First-principles data

EAM (force field) run on TiCuAl4 (space group P3m1) finished: conventional cell volume (6 atoms) = 96.92 Å³, volume per atom = 16.15 Å³
r²SCAN run on orthorhombic W₂CrCu₃ (space group Pma2, #28) finished: unit cell volume = 644.6 Å³, number of atoms in the cell = 48